First-principles data

crystal & symmetry & method & remark & Pugh's ratio B/G & longitudinal wave velocity [km/s] & speed of sound (transverse waves) [km/s] & average acoustic velocity [km/s] & Debye temp. [K] & theoretical minimum κ$_{L}$ [W/(m K)] \\
\hline
Ca$_{5}$(PO$_{4}$)$_{3}$Br & #176 & DFT (r2SCAN) & - & 1.82 & 6.34 & 3.57 & 3.97 & 500 & 1.3 \\
Sc$_{3}$Ni$_{7}$Al$_{2}$ & #166 & DFT (r2SCAN) & metallic, and in good metals electrons carry most of the heat & 1.99 & 6.44 & 3.53 & 3.93 & 491 & 1.3 \\
Y$_{2}$MgNi$_{3}$Ge$_{4}$ & #115 & DFT (r2SCAN) & metallic, and in good metals electrons carry most of the heat & 1.99 & 5.31 & 2.91 & 3.25 & 377 & 0.94 \\
YPd$_{3}$Ga$_{4}$ & #123 & DFT (r2SCAN) & metallic, and in good metals electrons carry most of the heat & 6.81 & 4.13 & 1.45 & 1.64 & 186 & 0.57 \\
SrCaPt2Zn & Imm2 & DFT (r2SCAN) & metallic, and in good metals electrons carry most of the heat & 2.31 & 3.79 & 1.99 & 2.22 & 235 & 0.55 \\
ordered SrGa$_{0.75}$Al$_{0.25}$ & #25 & DFT (r2SCAN) & metallic, and in good metals electrons carry most of the heat & 1.79 & 3.79 & 2.14 & 2.38 & 224 & 0.45 \\
Zr$_{3}$Au$_{4}$ & #139 & DFT (r2SCAN) & metallic, and in good metals electrons carry most of the heat & 2.51 & 4.18 & 2.13 & 2.39 & 265 & 0.65 \\
Mg14HfSn & Amm2 & DFT (r2SCAN) & metallic, and in good metals electrons carry most of the heat & 2.10 & 5.04 & 2.72 & 3.04 & 321 & 0.74 \\
Sr$_{12}$Au$_{6}$Sn & #204 & DFT (r2SCAN) & metallic, and in good metals electrons carry most of the heat & 2.74 & 2.50 & 1.24 & 1.39 & 126 & 0.26 \\
La4SiBiTe2 & P2/m & r2SCAN+rVV10 & metallic, and in good metals electrons carry most of the heat & 1.77 & 3.95 & 2.24 & 2.49 & 230 & 0.45 \\
Pt$_{6}$Ga$_{8}$Si & #148 & DFT (r2SCAN) & metallic, and in good metals electrons carry most of the heat & 3.37 & 4.25 & 1.96 & 2.21 & 260 & 0.71 \\
Y$_{2}$ScZr$_{3}$N$_{6}$ & #12 & DFT (r2SCAN) & metallic, and in good metals electrons carry most of the heat & 1.39 & 8.28 & 5.02 & 5.55 & 708 & 1.9 \\
TiRhBa2O6 & #225 & DFT (r2SCAN) & metallic, and in good metals electrons carry most of the heat & 1.74 & 6.82 & 3.89 & 4.32 & 551 & 1.5 \\
TiPd6Ag & P4/mmm & DFT (r2SCAN) & metallic, and in good metals electrons carry most of the heat & 3.19 & 4.74 & 2.23 & 2.51 & 302 & 0.84 \\
BaPd2AsP & I4/mmm & DFT (r2SCAN) & metallic, and in good metals electrons carry most of the heat & 1.80 & 4.15 & 2.35 & 2.61 & 284 & 0.66 \\
WCr$_{8}$ & #139 & DFT (r2SCAN) & metallic, and in good metals electrons carry most of the heat & 1.02 & 5.85 & 3.82 & 4.19 & 527 & 1.3 \\
Sr$_{2}$PtAg & #11 & DFT (r2SCAN) & metallic, and in good metals electrons carry most of the heat & 2.04 & 3.19 & 1.74 & 1.94 & 189 & 0.40 \\
Ca$_{2}$AlRuO$_{6}$ & #12 & DFT (r2SCAN) & - & 2.18 & 8.10 & 4.32 & 4.83 & 652 & 1.9 \\
GdCoSi & #129 & DFT (r2SCAN) & metallic, and in good metals electrons carry most of the heat & 1.43 & 4.80 & 2.89 & 3.19 & 366 & 0.87 \\
CaY$_{2}$Ag$_{3}$ & #123 & DFT (r2SCAN) & metallic, and in good metals electrons carry most of the heat & 2.25 & 3.86 & 2.04 & 2.28 & 234 & 0.53 \\
BaSr2Ir & Cmcm & r2SCAN+rVV10 & metallic, and in good metals electrons carry most of the heat & 1.82 & 2.52 & 1.42 & 1.58 & 140 & 0.26 \\
MnTi$_{3}$S$_{6}$ & #163 & DFT (r2SCAN) & - & 1.28 & 5.72 & 3.54 & 3.90 & 441 & 1.0 \\
La2(CN2)3 & R-3c & DFT (r2SCAN) & - & 5.23 & 5.25 & 2.05 & 2.32 & 257 & 0.72 \\
YPt2In5 & Immm & DFT (r2SCAN) & metallic, and in good metals electrons carry most of the heat & 3.00 & 3.74 & 1.80 & 2.02 & 214 & 0.52 \\